Calculated properties

* calcium zinc silicide (Ca2Zn6Si3) (space group P31m, No. 157), Ca_Zn× center (7-fold site), supercell size: 33 atoms: SG4 density of states within about 0.4 eV of the Fermi energy 0.256 states/eV per atom
* potassium scandium titanium sulfide (K3Sc3TiS8) (space group R-3m, No. 166): DFT (r2SCAN) in-plane (ab) hole effective mass 0.46 mₑ, mh* (∥ c) 13 mₑ
* intermetallic Ca2IrGa2 (space group C2/m, No. 12): DFT (r2SCAN) plasma energy 2.89 eV, vF,rms 4.11 ×10⁵ m/s, bulk resistivity × electron mean free path 25.9 ×10⁻¹⁶ Ω m², smallest principal plasma frequency 1.82 eV, ωp,max 3.82 eV, ρ × λ (best axis) 15.8 ×10⁻¹⁶ Ω m²
* thallium copper manganese chloride (TlCuMnCl6) (space group C2, No. 5): r2SCAN+U+rVV10 theoretical band gap 0.44 eV
* Zn2Ge3O8 (space group C2/m, No. 12), negative charge carriers (e⁻): HSE06+SOC Seebeck coefficient (1e+18 cm⁻³ doping, 300 K) -340 uV/K, Seebeck coefficient (1e+19 cm⁻³ doping, 300 K) -157 uV/K, Seebeck coefficient (1e+20 cm⁻³ doping, 300 K) -43 uV/K
* CaIr2 (space group P63/mmc): DFT (r2SCAN) Ir–Ir nearest-neighbor distance 2.60 Å, minimum calcium–iridium bond distance d_min 3.09 Å
* sillenite-type TiBi12O20: r2SCAN+rVV10 net magnetization 0.00 Bohr magnetons per atom
* Au2CuAsS4 (space group I-42m, No. 121): hybrid DFT (HSE06) (remark: without LO-TO splitting) highest-frequency Γ mode without LO–TO splitting 357 cm⁻¹
* CoTeBr (space group Cm): hybrid DFT (HSE06) theoretical widest DOS gap near the Fermi level EF 1.531 eV, theoretical gap between the highest occupied and lowest unoccupied levels 1.531 eV
* lanthanum bismuth arsenide (La4BiAs3) (space group Pmmm, No. 47): r2SCAN+rVV10 occupied Bi 6p band center relative to the Fermi level -1.52 eV, occupation n_4s per As atom 1.6, occupied As 4s band center relative to the Fermi level -9.64 eV, occupation n_4p per As atom 3.9, occupied As 4p band center relative to the Fermi level -1.69 eV
* TlKH2F4 (space group I422, No. 97): PET-MAD-S 1.6 (machine-learned potential) minimum optical phonon frequency ω_min at the Γ point (imaginary modes negative) 57.73 cm⁻¹
* intermetallic Ba6RhAu2Zn (space group R3, No. 146): DFT (r2SCAN) cell volume per atom 41.3 Å^3/atom
* Li3V4O12 (space group P1): DFT (r2SCAN) (remark: the magnetic order is undecided) net magnetization 0.00 Bohr magnetons per atom
* Sr2TlIO6 (space group R3, No. 146): DFT (r2SCAN) r2SCAN gap without SOC 2.91 eV
* Sc2ZrGaC (space group P4/mmm): DFT (PBEsol) ρ(300 K) 30.8 uOhm cm
* manganese cobalt boride (Mn2CoB2) (space group Cmmm, No. 65): DFT (r2SCAN) average Bader volume per Mn atom 9.2 Å3, average Bader volume per Co atom 11.8 Å3, average Bader volume per B atom 7.8 Å3